Calculated properties

[DFT (r2SCAN)] Ni4CuSb (space group C2/m, #12): CIELAB lightness = 78, color coordinate a* = 2, CIE b* = 3, C* (CIELAB color) = 3
[DFT (r2SCAN)] SrPd3Ga4 (space group P4/mmm, #123): CIELAB lightness = 89, color coordinate a* = -3, CIE b* = 7, C* (CIELAB color) = 8
[DFT (r2SCAN)] Ba2Mg2Zn15 (space group R-3m, #166): CIELAB lightness = 89, color coordinate a* = 0.00, CIE b* = 0.00, C* (CIELAB color) = 0.00
[DFT (r2SCAN)] Rh2PtGe4 (space group C2/m): CIELAB lightness = 76, color coordinate a* = 1, CIE b* = 2, C* (CIELAB color) = 3
[DFT (r2SCAN)] SrAu2Sn2 (space group I4/mmm, #139): CIELAB lightness = 79, color coordinate a* = -3, CIE b* = -3, C* (CIELAB color) = 4
[DFT (r2SCAN)] Ca4Ag2Ge (space group R-3m, #166): CIELAB lightness = 83, color coordinate a* = -6, CIE b* = 7, C* (CIELAB color) = 9
[DFT (r2SCAN)] Ba2Ta5O9 (space group P4/mmm): CIELAB lightness = 61, color coordinate a* = -2, CIE b* = 4, C* (CIELAB color) = 4
[DFT (r2SCAN)] YAg4In (space group F-43m, #216): CIELAB lightness = 90, color coordinate a* = -1, CIE b* = 3, C* (CIELAB color) = 3
[r2SCAN+rVV10] ZnTe5 (space group Cmmm): CIELAB lightness = 90, color coordinate a* = 1, CIE b* = 7, C* (CIELAB color) = 7
[DFT (r2SCAN)] SrRhSi2 (space group Cmcm, #63): CIELAB lightness = 69, color coordinate a* = 8, CIE b* = 9, C* (CIELAB color) = 12
[DFT (r2SCAN)] Ca2Pt2Sn3 (space group C2/m, #12): CIELAB lightness = 79, color coordinate a* = 1, CIE b* = 2, C* (CIELAB color) = 2
[DFT (r2SCAN)] CaMg5In2 (space group Immm, #71): CIELAB lightness = 89, color coordinate a* = -2, CIE b* = 1, C* (CIELAB color) = 2